Computed values

C5N4 (space group R3c, No. 161) / HSE06+D3(BJ) / calculated minimum vertical band gap 7.561 eV
SrZnAsF (space group P4/nmm) / r²SCAN / calculated minimum vertical band gap 1.069 eV
Al2Ga2InP5 (space group I-4m2, No. 119), keeping the InGa2Al2As5 lattice / HSE12s / calculated minimum vertical band gap 1.867 eV
ordered Cd0.25Hg0.75Te(11-20) slab (space group R3m, No. 160), thickness t = 9.2 Å / HSE06 (remark: doubtful: the cells may differ in a second way, such as a distortion that only some of them made, so their differences needn't come from the stated change) / calculated minimum vertical band gap 1.487 eV
NaZrPO5 (space group C2/c) / DD-RSH-CAM / calculated minimum vertical band gap 7.949 eV
SnSr2F8 (space group C2/m, No. 12) / RS-DDH / calculated minimum vertical band gap 9.950 eV
SnCsFBr2 (space group P2_1/m, No. 11) / HSE06 / calculated minimum vertical band gap 3.689 eV
wurtzite CdS, uniaxially strained by -1% along [0001] / SCAN / calculated minimum vertical band gap 1.576 eV; vs observed: unstrained CdS (P63mc): band gap = 2.45 eV (298 K)